Q: What does r2SCAN meta-GGA give for Ti2Ta2GaC3 [P63/mmc]?
A: The cell volume (16 atoms) is 198.2 Å³.

Task: estimate the PET-OMat-S (machine-learned potential) result for beta-Ga2Se3 [Cc].
Answer: cell volume 524.4 Å³ and number of atoms in the cell 20

Q: What does r2SCAN+rVV10 give for tetragonal AgCu2PSe4 [I-42m, no. 121]?
A: The cell volume (Z = 2) is 342.7 Å³.

Task: estimate the r2SCAN+rVV10 result for tetragonal MgSiTe5 [I-4, no. 82].
Answer: cell volume 447.4 Å³, number of formula units Z 2 and volume per atom 31.96 Å³

Q: What does PET-OMat-S (machine-learned potential) give for NaInSe2 [R3m]?
A: The cell volume (hexagonal axes, Z = 3) is 304.3 Å³.

Q: What does r2SCAN meta-GGA give for tetragonal Lu2YMg3 [P4/mmm, no. 123]?
A: The cell volume is 158.3 Å³ and the number of formula units Z is 1.

Q: What does HSE06 hybrid DFT give for orthorhombic NbPd2 [Fmmm, no. 69]?
A: The cell volume (Z = 4) is 189.0 Å³.

Task: estimate the DFT-LDA result for trigonal GaAlAs2 [P3m1, no. 156].
Answer: cell volume (4 atoms) 89.06 Å³

Task: estimate the r2SCAN meta-GGA result for AgAuCaGeTe4 [I-4].
Answer: cell volume (16 atoms) 544.2 Å³

Q: What does DFT-LDA give for HgSbTe2 [P-6m2]?
A: The cell volume is 139.6 Å³ and the number of atoms in the cell is 4.

Task: estimate the r2SCAN meta-GGA result for orthorhombic Ta3FePt [Cmme, no. 67].
Answer: cell volume 653.8 Å³ and number of atoms in the cell 40

Q: What does r2SCAN meta-GGA give for tetragonal MnCo2Zn2 [P4_12_12, no. 92]?
A: The cell volume (20 atoms) is 252.8 Å³.